DFT results

Formula	Space group	Method	Result
Cu2ICl	P-4m2	PBEsol	conventional cell volume (4 atoms) 89.14 Å³
Ca4Pt	Pm-3m	SCAN+rVV10	conventional cell volume 179.2 Å³; number of atoms in the cell 5; volume per atom 35.84 Å³
BaMgSn2Te4	P2/m	PBEsol	conventional cell volume 262.8 Å³; number of formula units Z 1; volume per atom 32.85 Å³
CsKAsF6	P3m1	SevenNet-0 (machine-learned potential)	conventional cell volume (9 atoms) 173.0 Å³; volume per atom 19.23 Å³
Au2CuIn4	R-3m	r2SCAN+rVV10	conventional cell volume (hexagonal axes) 450.5 Å³; number of atoms in the cell 21
Co2In2Si3	R-3m	r2SCAN	conventional cell volume (hexagonal axes) 2723 Å³; number of formula units Z 24
La4Al3InSe8	Cm	HSE06	conventional cell volume (32 atoms) 803.7 Å³
BaSe2	C2/c	PET-OMAD-S+D3(BJ) (machine-learned potential)	conventional cell volume 356.6 Å³; number of atoms in the cell 12
In2Ga2N3As	P3m1	PBE+D3(BJ)	conventional cell volume (8 atoms) 129.3 Å³
Co7Au	Fm-3m	r2SCAN	conventional cell volume 376.4 Å³; number of atoms in the cell 32
BaFeNiCuGe2	P-6m2	r2SCAN	conventional cell volume 224.0 Å³; number of formula units Z 2
V2TaSn	Cmcm	PET-OMat-S (machine-learned potential)	conventional cell volume 264.4 Å³; number of formula units Z 4
CsCl	F-43m	PBE	conventional cell volume 478.6 Å³; number of atoms in the cell 8
Cd3HgSTe3	R3m	r2SCAN	conventional cell volume (hexagonal axes) 784.8 Å³; number of atoms in the cell 24; volume per atom 32.70 Å³
Fe5O6F2	C2	r2SCAN+U	conventional cell volume (Z = 2) 301.1 Å³
Nb3CrN4	R-3m	r2SCAN	conventional cell volume (hexagonal axes) 247.8 Å³; number of formula units Z 3; volume per atom 10.33 Å³
AgYPo2	R-3m	r2SCAN	conventional cell volume (hexagonal axes) 378.2 Å³; number of formula units Z 3
Ca2Co3Fe2O10	P1	r2SCAN	conventional cell volume 190.7 Å³; number of atoms in the cell 17
SnS2	Pa-3	PBE	conventional cell volume 261.1 Å³; number of atoms in the cell 12; volume per atom 21.76 Å³
BiSb3Se2Te4	Cm	PBE+D3(BJ)	conventional cell volume 604.3 Å³; number of atoms in the cell 20; volume per atom 30.22 Å³
V13Al3	Amm2	r2SCAN	conventional cell volume (32 atoms) 449.0 Å³; volume per atom 14.03 Å³
Zr3HfCu2	P4/mmm	HSE06	conventional cell volume 115.9 Å³; number of formula units Z 1
RbK2Cd3Sb3	P-62m	HSEsol	conventional cell volume (9 atoms) 317.7 Å³; volume per atom 35.30 Å³
Tl2SnPbTe3	Cm	HSE06	conventional cell volume 512.6 Å³; number of formula units Z 2